Calculated properties

Cu2NiF6 [P21/c] was studied in r2SCAN+U, where its magnetic moment per formula unit equals 0.00 μB.

Within r2SCAN, MnNi6 [R-3m] (remark: another spin order may be lower) is found to have a magnetic moment per formula unit of 7.91 μB.

LiTiW3Si8N16 [R3m] was studied in r2SCAN, where its magnetic moment per formula unit equals 0.00 μB.

Ti3ZnO [Pm-3m] was studied in PBEsol, where its magnetic moment per formula unit equals 0.00 μB.

Within r2SCAN, Al7W12TcO48 [P1] (remark: the magnetic order is undecided) is found to have a magnetic moment per formula unit of 2.00 μB.

Within PBE, PbCu2O2 [C2/c] is found to have a magnetic moment per formula unit of 0.00 μB.

Co2AlGe2 [P3m1] was studied in r2SCAN, where its magnetic moment per formula unit equals 0.00 μB.

Ba2RuTaO6 [P4/mmm] was studied in SCAN, where its magnetic moment per formula unit equals 0.00 μB.

Within r2SCAN+rVV10, Li3Al2SbTe2Br2 [I-4m2] is found to have a magnetic moment per formula unit of 0.00 μB.

Within HSE06, ScGaO3 [Pm-3m] is found to have a magnetic moment per formula unit of 0.00 μB.

Within r2SCAN, Pd2PuO6 [P-31m] is found to have a magnetic moment per formula unit of 0.00 μB.

Within r2SCAN, Pt2Zn3Al [Cmmm] is found to have a magnetic moment per formula unit of 0.00 μB.

Cr2FeAl [Immm] was studied in r2SCAN, where its magnetic moment per formula unit equals 0.00 μB.

Ca4C3 [P2/m] was studied in r2SCAN, where its magnetic moment per formula unit equals 0.32 μB.

Tl3BSe3 [P21/m] was studied in r2SCAN, where its magnetic moment per formula unit equals 0.00 μB.

Within r2SCAN, Hf6Os7Al16 [Fm-3m] is found to have a magnetic moment per formula unit of 0.00 μB.

Within r2SCAN+U, Ti2NbO5 [P1] (remark: the magnetic order is undecided) is found to have a magnetic moment per formula unit of 1.00 μB.

Within r2SCAN+U, LiMgTiOsO6 [R3] is found to have a magnetic moment per formula unit of 0.00 μB.

AgPb [P-6m2] was studied in r2SCAN, where its magnetic moment per formula unit equals 0.00 μB.

VGe3 [Pm-3n] was studied in PBE (remark: another spin order may be lower), where its magnetic moment per formula unit equals 1.65 μB.

TiV11Ga3Si [Cm] was studied in PBEsol, where its magnetic moment per formula unit equals 0.00 μB.

Within r2SCAN, Au2Bi [Fd-3m] is found to have a magnetic moment per formula unit of 0.00 μB.

MgMn2Zn3Se6 [P-62m] was studied in HSE06 (remark: another spin order may be lower), where its magnetic moment per formula unit equals 10.00 μB.

Within r2SCAN, CaRhO3 [Cmcm] (remark: the magnetic order is undecided) is found to have a magnetic moment per formula unit of 1.0 μB.

Within r2SCAN, SrOs4B4 [P42/n] is found to have a magnetic moment per formula unit of 0.00 μB.

Cs3Sc7S12 [P31m] was studied in r2SCAN+rVV10, where its magnetic moment per formula unit equals 0.00 μB.

KTlBaPt2Ir4B7N7Te12 [P3] was studied in r2SCAN+rVV10, where its magnetic moment per formula unit equals 0.00 μB.

Within r2SCAN, Nb9Se [C2/m] is found to have a magnetic moment per formula unit of 0.00 μB.

Within r2SCAN, Sr5Rh14B10 [Fmmm] is found to have a magnetic moment per formula unit of 0.00 μB.

Cs5AuSn4 [I-4] was studied in PBE, where its magnetic moment per formula unit equals 0.00 μB.

Within r2SCAN+U+rVV10, RbCuRhCl6 [C2] is found to have a magnetic moment per formula unit of 1.00 μB.

rock-salt lithium bromide [Fm-3m] was studied in r2SCAN+U+rVV10, where its magnetic moment per formula unit equals 0.00 μB.